## Sc4Pb2O [I4/mmm]
PBEsol results
remark: the magnetic order is undecided
magnetic moment: 0.47 μB/formula unit

## Ti4MoN4 [#87]
r2SCAN results
magnetic moment: 0.00 μB/formula unit

## antiperovskite Sc3AlC [Pm-3m]
r2SCAN results
magnetic moment: 0.00 μB/formula unit

## LiLa2FeO6 [#148]
HSEsol results
remark: not the ground state
magnetic moment: 3.0 μB/formula unit

## tin(II) telluride [#92]
rev-vdW-DF2 results
magnetic moment: 0.00 μB/formula unit

## Mo2ZrVSe8 [#164]
r2SCAN+rVV10 results
remark: another spin order may be lower
magnetic moment: 1.15 μB/formula unit

## RbTl2Cu2F7 [#139]
r2SCAN+U results
magnetic moment: 0.00 μB/formula unit

## TiCoCu2 [Pmmm]
PW91 results
magnetic moment: 0.45 μB/formula unit